Simulation summary

Y6AsO12 [R-3, rhombohedral] by DFT (r2SCAN) (remark: without LO-TO splitting) => highest-frequency Γ mode without LO–TO splitting 656 cm^-1
MnInAlS4 [I-4] by DFT (r2SCAN) (remark: without LO-TO splitting) => highest-frequency Γ mode without LO–TO splitting 430 cm^-1